Simulation summary

When trigonal Mo3MnSn2C2 in P3m1 (using the Mo3MnGa2C2 cell parameters) is calculated with PBEsol+DMFT, the Sommerfeld coefficient γ is 21.736 mJ/(mol K²).